DFT-r2SCAN gives keutschite (Cu2AgAsS4) a mean vibrational wavenumber of the Ag sublattice of 71 cm^-1, a mean vibrational wavenumber of the Cu sublattice of 110 cm^-1, a mean vibrational wavenumber of the As sublattice of 200 cm^-1 and a mean vibrational wavenumber of the S sublattice of 249 cm^-1.

DFT-r2SCAN predicts that Cu2B2SeS3 [No. 5] has a mean vibrational wavenumber of the Cu sublattice of 137 cm^-1, a mean vibrational wavenumber of the B sublattice of 551 cm^-1, a mean vibrational wavenumber of the Se sublattice of 196 cm^-1 and a mean vibrational wavenumber of the S sublattice of 325 cm^-1.

r²SCAN+U gives In2FeO4 [No. 141] a mean vibrational wavenumber of the Fe sublattice of 169 cm^-1, a mean vibrational wavenumber of the In sublattice of 178 cm^-1 and a mean vibrational wavenumber of the O sublattice of 419 cm^-1.

DFT-r2SCAN predicts that La2SnS5 [Pbam] has a mean phonon frequency of 181 cm^-1, a first-moment Debye temperature of 348 K, a largest phonon band gap of 0 cm^-1, a zero-point energy correction of 33.7 meV per atom and a cv at 298 K of 0.333 kJ/(kg K).

DFT-r2SCAN gives TiSrSi2O7 [No. 63] a mean vibrational wavenumber of the Sr sublattice of 119 cm^-1, a mean vibrational wavenumber of the Ti sublattice of 354 cm^-1, a mean vibrational wavenumber of the Si sublattice of 606 cm^-1 and a mean vibrational wavenumber of the O sublattice of 487 cm^-1.

r²SCAN+rVV10 predicts that SnGaBa2As [No. 11] has a mean vibrational wavenumber of the Ba sublattice of 78 cm^-1, a mean vibrational wavenumber of the Ga sublattice of 139 cm^-1, a mean vibrational wavenumber of the Sn sublattice of 91 cm^-1 and a mean vibrational wavenumber of the As sublattice of 138 cm^-1.

DFT-r2SCAN predicts that perovskite lanthanum lutetium oxide has a mean vibrational wavenumber of the La sublattice of 129 cm^-1, a mean vibrational wavenumber of the Lu sublattice of 142 cm^-1 and a mean vibrational wavenumber of the O sublattice of 366 cm^-1.

DFT-r2SCAN predicts that diniobium carbide (Nb2C) [No. 62] has a mean vibrational wavenumber of the Nb sublattice of 210 cm^-1 and a mean vibrational wavenumber of the C sublattice of 594 cm^-1.